{"formula": "rhombohedral FrGdPo2", "sg": "R-3m, #166", "xc": "r2SCAN+rVV10", "electrons per atom (filled shells, Gd 5d)": 1.8, "band centre from the valence band top (filled shells, Gd 5d) [eV]": -2.05, "electrons per atom (filled shells, Gd 4f)": 7.1, "band centre from the valence band top (filled shells, Gd 4f) [eV]": -5.41, "electrons per atom (filled shells, Po 6p)": 4.8, "band centre from the valence band top (filled shells, Po 6p) [eV]": -1.59}
{"formula": "Zr2GaN", "sg": "P63/mmc", "xc": "r2SCAN meta-GGA", "density [g/cm³]": 6.86, "cohesive energy [eV/atom]": 6.02, "states at Fermi level [per eV per atom]": 0.308}